Calculated properties

Mg8Cu2Au (No. 12) | r2SCAN meta-GGA (remark: metallic, and in good metals electrons carry most of the heat) | ratio of bulk modulus to shear modulus: 2.05 | longitudinal sound velocity: 4.65 km s⁻¹ | transverse wave speed c_T: 2.53 km s⁻¹ | Debye sound velocity v_D: 2.82 km s⁻¹ | characteristic Debye temperature Θ: 316 K | κ_min: 0.76 W m-1 K-1
Rb2Al2Si3O10 (No. 43) | r2SCAN meta-GGA | conduction-band Fröhlich electron–phonon coupling constant: 5.17 | electron polaron binding energy: 177 meV | m*_pol (electron): 2.0 m_e | Frohlich coupling strength for holes: 13.9 | mean longitudinal optical phonon energy: 32 meV
KSb(CO3)2 (No. 15) | r2SCAN meta-GGA | theoretical band gap E_g: 4.89 eV
Na3Tl3CdCl8 (No. 166) | r²SCAN+rVV10 | NN Cd–Cl separation: 2.65 Å | NN Na–Cl separation: 2.78 Å | NN Tl–Cl separation: 3.17 Å
BeGeN2 (No. 33), native germanium interstitial, μ_i fixed by the host's decomposition phases | r²SCAN with HSE06 band edges (remark: further charges may be stable) | formation energy with the Fermi level at midgap: 9.29 eV
BaSiF6 (No. 148) | r2SCAN meta-GGA | net magnetic moment μ: 0.00 μB per atom
SrTeO3 (P21/m) | HSE06 hybrid DFT | theoretical minimum vertical gap between the valence and conduction bands: 3.11 eV
PbZnCo2F8 (P2/m) | r²SCAN+U shifted to the HSE06 gap | direct optical absorption onset E_onset at 1 μm⁻¹: 5.69 eV | theoretical energy difference ΔE (absorption onset minus band gap): 0.71 eV | direct optical absorption onset E_onset at 10 μm⁻¹: 6.20 eV | direct contribution to the absorption coefficient at 589 nm: 0.00 per μm | ideal solar cell efficiency for a 0.5 μm thick absorber with direct absorption only: 0.0 %
Mg4Rh3Cu (No. 166) | HSEsol | V/N: 14.4 Å^3/atom
C4H10Al3FNO13P3 (P-1) | r²SCAN+rVV10 | NN N–H separation: 1.03 Å | NN H–C separation: 1.09 Å | NN C–O separation: 1.42 Å | NN P–O separation: 1.50 Å | NN Al–O separation: 1.71 Å | NN Al–F separation: 1.85 Å
double perovskite La2NiMnO6 (No. 14), temp. 300 K | r²SCAN+U | median mean free path (MFP) of heat-conducting phonons: 27 nm | κ-weighted median phonon speed: 2.9 km s⁻¹ | median relaxation time τ of the heat carriers: 8.8 ps
Ruddlesden-Popper Ba2ZrO4 (No. 139), negative charge carriers (e⁻) | HSE06+SOC | (S²σ/τ)_max at T = 300 K: 8.7 ×10¹⁰ W/(m K² s) | (S²σ/τ)_max at T = 600 K: 17 ×10¹⁰ W/(m K² s) | (S²σ/τ)_max at T = 900 K: 27 ×10¹⁰ W/(m K² s)
Ag10PtAu (No. 69), -1.5% (100) biaxial strain | EAM (force field) | V/N: 16.4 Å^3/atom
YNi2Zn (No. 166) | r2SCAN meta-GGA | V/N: 16.4 Å^3/atom
TlSr2NbO6 (P21/c) | r²SCAN shifted to the HSE06 gap | principal refractive index at 589 nm (axis inclined 53° to c): 2.21 | refractive index n at 18° from [100] (λ = 589 nm): 2.22 | refractive index for 589 nm light polarised parallel to the b-axis: 2.22
Mo2ZnO4 (No. 227), under uniaxial strain of -0.75% in the [110] direction | DFT (PBEsol) | V/N: 10.9 Å^3/atom